Calculated properties

compound & space group & method & field gradient Vzz at Ca [10²¹ V/m²] & asymmetry η of the gradient at Ca & frequency of ⁴³Ca's highest NQR line [MHz] & quadrupole coupling of ⁴³Ca [MHz] \\
\hline
monoclinic CaSb$_2$ & P2$_1$/m & r2SCAN+rVV10 & 0.88 & 0.37 & 0.18 & 0.87 \\